Computed values

At the r²SCAN level, the tetragonal Al2Ru3(001) surface (space group I4/mmm) (slab: large) shows a r²SCAN adsorption energy of F of -2.17 eV.
At the r²SCAN level, the orthorhombic NbTiB2(001) surface (space group Amm2) shows a r²SCAN adsorption energy of F of -2.467 eV.